| Formula | Symmetry | Functional | Remark | Result | experimental value |
|---|---|---|---|---|---|
| Mg3Cu4Al2 | C2/m | r2SCAN | - | convex hull distance ΔE_hull 0.0 meV atom⁻¹; E_coh per atom 3.33 eV/atom; total DOS at the Fermi energy 0.25 per eV per atom; band-structure Sommerfeld coefficient γ_band 5.31 mJ/(mol K²); theoretical density 4.71 g cm⁻³ | - |
| SrAl2Ge2 | P-3m1 | r2SCAN | - | convex hull distance ΔE_hull 0.0 meV atom⁻¹; E_coh per atom 3.84 eV/atom; total DOS at the Fermi energy 0.05 per eV per atom; band-structure Sommerfeld coefficient γ_band 0.60 mJ/(mol K²); theoretical density 4.12 g cm⁻³ | - |
| Hf2AgIn | P4/mmm | r2SCAN | - | convex hull distance ΔE_hull 94 meV atom⁻¹; E_coh per atom 4.59 eV/atom; total DOS at the Fermi energy 0.70 per eV per atom; band-structure Sommerfeld coefficient γ_band 6.64 mJ/(mol K²); theoretical density 11.87 g cm⁻³; ΔEf with SOC -0.089 eV/atom | - |
| TiPdGe | Pnma | r2SCAN | - | lowest Γ-point phonon frequency excluding acoustic modes (imaginary reported as negative) 79.36 cm⁻¹; orientation-averaged linear thermal expansion coefficient αL(300 K) 10.05 ×10⁻⁶ K⁻¹; Grüneisen coefficient at a temperature of 300 K 1.969; molar heat capacity at constant pressure and 300 K 71.73 J/(mol K); entropy S at T = 298.15 K 92.85 J/(mol K) | - |
| NbV2Al2 | C2/m | r2SCAN | - | convex hull distance ΔE_hull 129 meV atom⁻¹; E_coh per atom 4.83 eV/atom; total DOS at the Fermi energy 0.44 per eV per atom; band-structure Sommerfeld coefficient γ_band 5.25 mJ/(mol K²); theoretical density 5.42 g cm⁻³ | - |
| W3Cr | Pm-3n | PET-OMAD-S (machine-learned potential) | - | lowest Γ-point phonon frequency excluding acoustic modes (imaginary reported as negative) 113.1 cm⁻¹; orientation-averaged linear thermal expansion coefficient αL(300 K) 4.549 ×10⁻⁶ K⁻¹; Grüneisen coefficient at a temperature of 300 K 1.519; molar heat capacity at constant pressure and 300 K 94.08 J/(mol K); entropy S at T = 298.15 K 126.60 J/(mol K) | - |
| Cu5S2Cl2 | C2/m | r2SCAN | - | convex hull distance ΔE_hull 8 meV atom⁻¹; E_coh per atom 3.52 eV/atom; total DOS at the Fermi energy 0.41 per eV per atom; band-structure Sommerfeld coefficient γ_band 8.64 mJ/(mol K²); theoretical density 4.89 g cm⁻³ | - |
| Fe2Pt3Cu | P4/mmm | r2SCAN | - | convex hull distance ΔE_hull 30 meV atom⁻¹; E_coh per atom 5.35 eV/atom; total DOS at the Fermi energy 0.60 per eV per atom; band-structure Sommerfeld coefficient γ_band 8.46 mJ/(mol K²); theoretical density 15.29 g cm⁻³; ΔEf with SOC -0.287 eV/atom | - |
| Gd7O12 | R-3 | r2SCAN | - | isochoric molar heat capacity at 50 K 87 J/(mol K); isochoric molar heat capacity at 100 K 201 J/(mol K); isochoric molar heat capacity at 200 K 346 J/(mol K); isochoric molar heat capacity at 298 K 407 J/(mol K); isochoric molar heat capacity at 600 K 454 J/(mol K); isochoric molar heat capacity at 1000 K 467 J/(mol K) | - |
| FeNiGa6 | Pmn21 | PBEsol+DMFT | - | linear specific heat coefficient γ 5.336 mJ/(mol K²) | - |
| EuHfS3 | Pnma | r2SCAN | - | isochoric molar heat capacity at 50 K 38.5 J/(mol K); isochoric molar heat capacity at 100 K 76.0 J/(mol K); isochoric molar heat capacity at 200 K 106.5 J/(mol K); isochoric molar heat capacity at 298 K 115.5 J/(mol K); isochoric molar heat capacity at 600 K 122.5 J/(mol K); isochoric molar heat capacity at 1000 K 124.0 J/(mol K) | - |
| Nb11Mo | Cmmm | r2SCAN | - | convex hull distance ΔE_hull 7 meV atom⁻¹; E_coh per atom 6.38 eV/atom; total DOS at the Fermi energy 1.31 per eV per atom; band-structure Sommerfeld coefficient γ_band 37.1 mJ/(mol K²); theoretical density 8.70 g cm⁻³ | - |
| Ti3BBi | Cmcm | r2SCAN | - | convex hull distance ΔE_hull 88 meV atom⁻¹; E_coh per atom 4.92 eV/atom; total DOS at the Fermi energy 0.68 per eV per atom; band-structure Sommerfeld coefficient γ_band 8.00 mJ/(mol K²); theoretical density 7.23 g cm⁻³; ΔEf with SOC -0.401 eV/atom | - |
| NiPt2Zn | P4/mmm | r2SCAN | - | convex hull distance ΔE_hull 18 meV atom⁻¹; E_coh per atom 4.74 eV/atom; total DOS at the Fermi energy 0.54 per eV per atom; band-structure Sommerfeld coefficient γ_band 5.08 mJ/(mol K²); theoretical density 15.66 g cm⁻³; ΔEf with SOC -0.345 eV/atom | - |
| FePt4 | C2 | r2SCAN | - | convex hull distance ΔE_hull 89 meV atom⁻¹; E_coh per atom 5.64 eV/atom; total DOS at the Fermi energy 0.61 per eV per atom; band-structure Sommerfeld coefficient γ_band 7.25 mJ/(mol K²); theoretical density 18.63 g cm⁻³; ΔEf with SOC -0.149 eV/atom | - |
| Fe59Cr9B32 metallic glass (at.%) | - | r2SCAN | a learned potential made the glass | phonon entropy at room temperature 2.60 k_B per atom; energy of zero-point motion 57.8 meV atom⁻¹ | - |
| NiPt2In4 | R-3m | r2SCAN | - | convex hull distance ΔE_hull 118 meV atom⁻¹; E_coh per atom 4.06 eV/atom; total DOS at the Fermi energy 0.52 per eV per atom; band-structure Sommerfeld coefficient γ_band 8.54 mJ/(mol K²); theoretical density 10.61 g cm⁻³; ΔEf with SOC -0.389 eV/atom | - |
| TaFeP | Pnma | PBEsol+DMFT | - | linear specific heat coefficient γ 2.097 mJ/(mol K²) | - |
| B20 MnSi | P213 | PBEsol+DMFT | - | linear specific heat coefficient γ 11.062 mJ/(mol K²) | Sommerfeld coefficient 36 mJ/(mol K²) |
| Ca2Pt4Sn3Bi | P-4m2 | r2SCAN | - | convex hull distance ΔE_hull 97 meV atom⁻¹; E_coh per atom 4.60 eV/atom; total DOS at the Fermi energy 0.43 per eV per atom; band-structure Sommerfeld coefficient γ_band 10.2 mJ/(mol K²); theoretical density 10.23 g cm⁻³; ΔEf with SOC -0.660 eV/atom | - |
| Ba2Mg3Si4 | C2/m | r2SCAN | - | isochoric molar heat capacity at 50 K 50.4 J/(mol K); isochoric molar heat capacity at 100 K 124.2 J/(mol K); isochoric molar heat capacity at 200 K 187.2 J/(mol K); isochoric molar heat capacity at 298 K 206.1 J/(mol K); isochoric molar heat capacity at 600 K 219.6 J/(mol K); isochoric molar heat capacity at 1000 K 222.3 J/(mol K) | - |
| TaFeRuIr | Pmmm | r2SCAN | - | convex hull distance ΔE_hull 70 meV atom⁻¹; E_coh per atom 6.88 eV/atom; total DOS at the Fermi energy 0.59 per eV per atom; band-structure Sommerfeld coefficient γ_band 5.56 mJ/(mol K²); theoretical density 15.31 g cm⁻³; ΔEf with SOC -0.377 eV/atom | - |
| Sr2Au6ZnGe | C2/m | r2SCAN | - | convex hull distance ΔE_hull 96 meV atom⁻¹; E_coh per atom 3.43 eV/atom; total DOS at the Fermi energy 0.31 per eV per atom; band-structure Sommerfeld coefficient γ_band 7.2 mJ/(mol K²); theoretical density 10.76 g cm⁻³; ΔEf with SOC -0.486 eV/atom | - |
| BaCu2Sn | R-3m | r2SCAN | - | convex hull distance ΔE_hull 135 meV atom⁻¹; E_coh per atom 3.56 eV/atom; total DOS at the Fermi energy 0.33 per eV per atom; band-structure Sommerfeld coefficient γ_band 3.12 mJ/(mol K²); theoretical density 6.40 g cm⁻³; ΔEf with SOC -0.287 eV/atom | - |